Computed values

| formula | space group | theory | result |
|---|---|---|---|
| triclinic Co2Ni13 | P-1, no. 2 | r²SCAN | energy of formation 0.00 eV/atom |
| corundum (aluminum(III) oxide) | - | r²SCAN | hole mass (in the ab plane) 4.7 m_e; hole mass (along c) 2.1 m_e |